First-principles data

With PBE, we obtain for Ir6MoSi6 (No. 191) (remark: another spin order may be lower) a total magnetic moment per formula unit of 1.52 μB. With r2SCAN, we obtain for Sc8C3N (R-3m) a total magnetic moment per formula unit of 0.00 μB. Calculations on ZrZn3Al2 (No. 123) with LDA yield a total magnetic moment per formula unit of 0.00 μB. Calculations on LaAlF6 (No. 225) with r2SCAN0 yield a total magnetic moment per formula unit of 0.00 μB. Calculations on MnPtNi2 (C2/m) with SOGGA (remark: another spin order may be lower) yield a total magnetic moment per formula unit of 4.56 μB. With r2SCAN, we obtain for CrCoPt2 (No. 123) a total magnetic moment per formula unit of 1.19 μB. Calculations on V4CoSe8 (No. 12) with r2SCAN (remark: another spin order may be lower) yield a total magnetic moment per formula unit of 7.00 μB. Calculations on Sc7V9O24 (No. 1) with r2SCAN+U yield a total magnetic moment per formula unit of 18.0 μB.